{"compound": "c-silicon", "system": "substitutional iridium, in the growth limit that most favours this defect", "method": "r²SCAN with HSE06 band edges", "formation energy with the Fermi level at midgap [eV]": 2.17}
{"compound": "SrAl2Sb2O7", "space_group": "R32, no. 155", "system": "substitutional nitrogen on the oxygen site, Wyckoff position 18f (-0.0, 0.61, 0.07), at the chemical potential limit most favorable to the defect", "method": "r²SCAN with HSE06 band edges", "formation energy with the Fermi level at midgap [eV]": 3.36}
{"compound": "chalcopyrite zinc germanium arsenide", "system": "arsenic self-interstitial, in the growth limit that most favours this defect", "method": "r²SCAN with HSE06 band edges", "formation energy with the Fermi level at midgap [eV]": 3.21}
{"compound": "SrTeO4", "space_group": "Pbcn", "system": "O vacancy, site 8d at 0.21 0.33 0.13, in the growth that favours it most", "method": "r²SCAN with HSE06 band edges", "remark": "further charges may be stable", "formation energy with the Fermi level at midgap [eV]": 0.98}
{"compound": "zircon-type scandium vanadate", "space_group": "I41/amd, no. 141", "system": "substitutional fluorine on the oxygen site, in the growth limit that most favours this defect", "method": "r²SCAN with HSE06 band edges", "remark": "further charges may be stable", "formation energy with the Fermi level at midgap [eV]": 0.01}
{"compound": "YAl7N8", "space_group": "Cm, no. 8", "system": "substitutional magnesium on the yttrium site, in the growth limit that most favours this defect", "method": "r²SCAN with HSE06 band edges", "remark": "further charges may be stable; Its formation energy is below zero at every Fermi level, so either the crystal takes up this defect in bulk, or a competing phase that would limit it isn't listed", "formation energy with the Fermi level at midgap [eV]": -1.59}
{"compound": "CsRb2CdH5", "space_group": "I4/mcm, no. 140", "system": "substitutional lithium on the cadmium site, at the chemical potentials of the host's decomposition phases", "method": "r²SCAN with HSE06 band edges", "remark": "further charges may be stable", "formation energy with the Fermi level at midgap [eV]": 0.95}
{"compound": "rutile SnO2", "space_group": "P42/mnm", "system": "interstitial Mg, in the growth that favours it most", "method": "r²SCAN with HSE06 band edges", "remark": "further charges may be stable", "formation energy with the Fermi level at midgap [eV]": -0.59}
{"compound": "cubic ruthenium ditelluride", "system": "substitutional antimony on the tellurium site, in the growth limit that most favours this defect", "method": "r²SCAN with HSE06 band edges", "formation energy with the Fermi level at midgap [eV]": 1.06}
{"compound": "zinc gallate (ZnGa2O4)", "space_group": "Imma, no. 74", "system": "substitutional fluorine on the oxygen site, 8h position, fractional coordinates 0, 0.01, 0.24, optimal growth conditions for forming this defect", "method": "r²SCAN with HSE06 band edges", "formation energy with the Fermi level at midgap [eV]": -0.62}
{"compound": "Zr(HPO4)2·H2O", "space_group": "P21/c", "system": "H vacancy, site 4e at 0.31 0.72 0.83, in the growth that favours it most", "method": "r²SCAN+rVV10 with HSE06 band edges", "remark": "further charges may be stable; The perfect crystal gains by a distortion that a defect or a carrier set off in another calculation, so it is probably unstable at 0 K, and these numbers are for the undistorted form", "formation energy with the Fermi level at midgap [eV]": 0.26}
{"compound": "Ba3Al(BO3)3", "space_group": "R-3, no. 148", "system": "aluminum on the boron site, in the growth limit that most favours this defect", "method": "r²SCAN with HSE06 band edges", "remark": "further charges may be stable", "formation energy with the Fermi level at midgap [eV]": 1.19}
{"compound": "Cs2PtC2", "space_group": "P-3m1, no. 164", "system": "hydrogen interstitial, in the growth limit that most favours this defect", "method": "r²SCAN with HSE06 band edges", "formation energy with the Fermi level at midgap [eV]": 1.33}
{"compound": "BaAl4S7", "space_group": "Pmn21, no. 31", "system": "substitutional chlorine on the sulfur site, Wyck. 2a, frac. coords. 0 0.86 0.52, most defect-favoring growth limit", "method": "r²SCAN with HSE06 band edges", "remark": "further charges may be stable", "formation energy with the Fermi level at midgap [eV]": 0.19}
{"compound": "CaTa2O(P4O13)(P2O7)", "space_group": "C2/m, no. 12", "system": "hydrogen interstitial, in the growth limit that most favours this defect", "method": "r²SCAN with HSE06 band edges", "remark": "further charges may be stable", "formation energy with the Fermi level at midgap [eV]": -0.39}
{"compound": "bismuth diselenide (BiSe2)", "space_group": "C2/m, no. 12", "system": "hydrogen interstitial, in the growth limit that most favours this defect", "method": "r²SCAN+rVV10 with HSE06 band edges", "formation energy with the Fermi level at midgap [eV]": 1.15}
{"compound": "Zn2WO4", "space_group": "C2/c, no. 15", "system": "substitutional rhenium on the tungsten site, in the growth limit that most favours this defect", "method": "r²SCAN with HSE06 band edges", "formation energy with the Fermi level at midgap [eV]": 2.91}
{"compound": "Ag2BeSnSe4", "space_group": "I-42m, no. 121", "system": "substitutional europium on the silver site, in the growth limit that most favours this defect", "method": "r²SCAN+rVV10 with HSE06 band edges", "remark": "further charges may be stable", "formation energy with the Fermi level at midgap [eV]": 1.37}
{"compound": "M'-yttrium tantalate", "system": "tantalum on the yttrium site, in the growth limit that most favours this defect", "method": "r²SCAN with HSE06 band edges", "formation energy with the Fermi level at midgap [eV]": -1.08}
{"compound": "kesterite Cu2ZnGeTe4", "system": "vacancy on the tellurium sublattice, in the growth limit that most favours this defect", "method": "r²SCAN+rVV10 with HSE06 band edges", "remark": "further charges may be stable", "formation energy with the Fermi level at midgap [eV]": 1.90}
{"compound": "beta-magnesium diphosphate", "system": "substitutional carbon on the oxygen site, growth environment most conducive to this defect, lattice site 2c (0, 0, 0.5)", "method": "r²SCAN with HSE06 band edges", "formation energy with the Fermi level at midgap [eV]": 3.57}
{"compound": "C21H14BrClN2", "space_group": "P-1, no. 2", "system": "vacancy on the chlorine sublattice, at the chemical potentials of the host's decomposition phases", "method": "r²SCAN+rVV10 with HSE06 band edges", "remark": "further charges may be stable", "formation energy with the Fermi level at midgap [eV]": 1.21}
{"compound": "Cs3Tb2DyS6", "space_group": "C2/m, no. 12", "system": "substitutional zirconium on the terbium site, in the growth limit that most favours this defect", "method": "r²SCAN+rVV10 with HSE06 band edges", "remark": "further charges may be stable", "formation energy with the Fermi level at midgap [eV]": -0.50}
{"compound": "BaAu2SnS4", "space_group": "C2221, no. 20", "system": "substitutional fluorine on the sulfur site, growth environment most conducive to this defect, lattice site 8c (0.22, 0.32, 0.01)", "method": "r²SCAN+rVV10 with HSE06 band edges", "remark": "further charges may be stable", "formation energy with the Fermi level at midgap [eV]": 2.23}